Computed values

We ran PBEsol on NaTi₂VN₄ (space group #166) and found that its density is 4.74 g/cc, its formation energy ΔE_cp relative to the most competing phases is 57 meV atom⁻¹ and its density of states at the Fermi level is 0.17 per eV per atom.
We ran r²SCAN on lanthanum zirconium oxide (La₂Zr₂O₇) (space group #36) and found that its density is 5.83 g/cc, its formation energy ΔE_cp relative to the most competing phases is 70 meV atom⁻¹ and its cohesive energy is 7.28 eV per atom. Experimentally, La2Zr2O7 (pyrochlore, Fd-3m) has a density of 6.0941 g/cm³ (ceramic, theoretical density from XRD cell, X-ray lattice parameter).
We ran r²SCAN on ScGaO₂ (space group #14) and found that its density is 4.56 g/cc, its formation energy ΔE_cp relative to the most competing phases is 141 meV atom⁻¹, its cohesive energy is 5.85 eV per atom and its density of states at the Fermi level is 0.07 per eV per atom.
We ran r2SCAN+rVV10 on SnGe₃Te₄ (space group #160) and found that its density is 6.10 g/cc, its formation energy ΔE_cp relative to the most competing phases is 38 meV atom⁻¹ and its cohesive energy is 3.29 eV per atom.
We ran r²SCAN on V₅Mo₂Cr₂ (space group #2) and found that its density is 7.53 g/cc.
When La2Ru3CoIn4 (space group P-4m2) is calculated with r²SCAN, the density is 8.282 g/cc, the average distance from each atom to its closest neighbor is 2.741 angstrom, the a-axis length is 4.702 angstrom, the c-axis lattice parameter is 9.967 angstrom and the average nearest-neighbor distance at the 5-coordinate In site is 2.634 angstrom.
When Li₂SbAsO₄F₄ (space group #2) is calculated with r2SCAN+rVV10, the density is 4.84 g/cc, the formation energy ΔE_cp relative to the most competing phases is 8 meV atom⁻¹ and the cohesive energy is 4.24 eV per atom.
When niobium hemicarbide (Nb₂C) (space group #58) is calculated with r²SCAN, the density is 7.819 g/cc, the average distance from each atom to its closest neighbor is 2.171 angstrom, the a-axis length is 4.939 angstrom, the lattice constant b is 5.528 angstrom, the c-axis lattice parameter is 3.078 angstrom and the min. NN distance for Nb is 2.171 angstrom. As measured, Nb2C (orthorhombic) has a density of 7.85 g/cm³ (theoretical (fully dense)).
We ran r²SCAN on YScTe₃Se (space group #2) and found that its density is 5.58 g/cc, its formation energy ΔE_cp relative to the most competing phases is 67 meV atom⁻¹ and its cohesive energy is 4.30 eV per atom.
We ran r2SCAN+rVV10 on Bi₃AsTe₃S₃ (space group #160) and found that its density is 6.81 g/cc, its formation energy ΔE_cp relative to the most competing phases is 39 meV atom⁻¹ and its cohesive energy is 2.98 eV per atom.
We ran PBEsol on Y₃SiSe₂ (space group #139) and found that its density is 5.34 g/cc, its formation energy ΔE_cp relative to the most competing phases is 32 meV atom⁻¹ and its density of states at the Fermi level is 0.37 per eV per atom.
When NaLaVO4 (space group P4/nmm) is calculated with r²SCAN (remark: not the ground state), the density is 5.126 g/cc, the average distance from each atom to its closest neighbor is 2.044 angstrom, the a-axis length is 3.766 angstrom, the c-axis lattice parameter is 12.64 angstrom and the average nearest-neighbor distance at the 5-coordinate V site is 1.881 angstrom.
We ran r2SCAN+rVV10 on Cs2BaGeCl6 (space group P21/c) and found that its density is 3.37 g/cc and its cohesive energy is 3.67 eV per atom.
We ran r²SCAN on TaRuSi (space group Pnma) and found that its density is 11.73 g/cc, its average distance from each atom to its closest neighbor is 2.494 angstrom, its a-axis length is 6.302 angstrom, its lattice constant b is 3.843 angstrom, its c-axis lattice parameter is 7.248 angstrom and its average nearest-neighbor distance at the 12-coordinate Ru site is 2.733 angstrom.
We ran r²SCAN on CaPt₃Si (space group #99) and found that its density is 12.15 g/cc, its formation energy ΔE_cp relative to the most competing phases is -23 meV atom⁻¹, its cohesive energy is 5.77 eV per atom and its density of states at the Fermi level is 0.19 per eV per atom.
When MgSb₂S₄ (space group #55) is calculated with r2SCAN+rVV10, the density is 3.51 g/cc, the formation energy ΔE_cp relative to the most competing phases is 61 meV atom⁻¹ and the cohesive energy is 3.47 eV per atom.